According to DFT (r2SCAN), Y$_4$MnOS$_6$ (space group P6$_3$mc, hexagonal) has an ab-plane effective electron mass of 3.0 m0 and a m$_e$* along c of 1.6 m0.